Within a learned potential (on structures that it relaxed and DFT didn't), Li4MoO5 [I4] (ion: H, by: interstitial, directions: 3) is found to have an energy barrier for interstitial hydrogen migration in three dimensions from a machine-learned interatomic potential of 0.62 eV.